* rock-salt SrS in Fm-3m: r²SCANh electronic permittivity 4.15 [measured: electronic permittivity = 4.36 (rock-salt)]
* AlNa2I3 in Immm: PET-MAD-S 1.6 (machine-learned potential) lowest optical phonon at the zone centre (negative if imaginary) -38.13 cm⁻¹